First-principles data

## Ag3Pt3Ru2 [No. 25]
SevenNet-l3i5 (machine-learned potential) results
incompressibility: 175 GPa